compound  space group  case  functional  remark  result
K2UBr5  Pnma  -  HSE06  -  calculated minimum direct band gap 3.12 eV
VWCr2  Fm-3m  -  r2SCAN  -  log-log slope of magnetic moment versus volume 5.99
ZrCrSi  I4/mmm  -  r2SCAN  -  zirconium 4d density of states at the Fermi energy per eV per zirconium atom 0.53; chromium 3d density of states at the Fermi energy per eV per chromium atom 0.51; silicon 3p density of states at the Fermi energy per eV per silicon atom 0.10
ThNiIn (0001) surface  P$\bar{6}$2m  terminated by Ni$_{2}$In$_{3}$ over Th$_{3}$Ni  r2SCAN  -  work function 4.47 eV
spinel CdAl$_{2}$O$_{4}$ (331) surface  -  -  r2SCAN  may be polar  surface energy σ 1.62 J m⁻²
NaBa$_{4}$B$_{10}$O$_{18}$ClF$_{2}$  P2$_{1}$/c  -  r2SCAN with spin–orbit coupling  -  spin splitting of the valence band 0.00 meV; linear-in-k valence-band spin-splitting parameter 0.00 eV Å; spin-splitting energy ΔE (CB) 0.00 meV; linear spin-splitting coefficient of the conduction band 0.00 eV Å
Cl  Cmce  at 4 gigapascals  rVV10  -  lowest zone-center optical phonon frequency (negative if imaginary) 68.10 cm^-1
ZrW$_{14}$Mo  Cmmm  -  r2SCAN  -  ρλ along the worst axis 11.7 ×10⁻¹⁶ Ω m²
ML SnS$_{2}$ supported on Co(0001)  -  -  r2SCAN+rVV10  the sheet didn't stay whole  work per unit area to rigidly separate the interface 3.33 J m⁻²; interfacial spacing 1.79 Å; work function Φ of the contact 5.15 eV; E$_{vac}$(with sheet) − E$_{vac}$(without sheet) 0.0877 eV
MgZnRhO4  Imma  -  r2SCAN  -  nearest-neighbour Zn–O distance 1.93 Å; nearest-neighbour Rh–O distance 1.97 Å; nearest-neighbour Mg–O distance 2.05 Å
In$_{3}$AsP$_{2}$  Cc  -  HSE06 with spin-orbit coupling where it matters, averaged at 300 K, over all directions  -  HSE06 mean hole effective mass m$_{h}$* 0.491 m₀
Ag$_{2}$CuAl$_{2}$V$_{3}$O$_{12}$  C2/c  -  r2SCAN+rVV10  -  compression modulus 122 GPa
matlockite-type NdOCl  -  -  HSE06  -  ion-clamped dielectric constant 3.92; refractive index (RI) 1.98; birefringence Δn 0.056; sub-gap reflectivity R 0.108; electronic polarizability α$_{e}$ 6.57 Å³ per formula unit
GeSe3  P21/m  -0.8% biaxial strain in the (001) plane  rev-vdW-DF2  -  volume 24.5 Å³/atom
ZrNbSn  I4/mmm  -  r2SCAN  -  average Bader volume of Zr 17.0 Å3; average Bader volume of Nb 18.6 Å3; average Bader volume of Sn 28.2 Å3
NdNi2Sn2  I4/mmm  -  r2SCAN  -  total DOS at the Fermi energy calculated with SOC 0.67 per eV per atom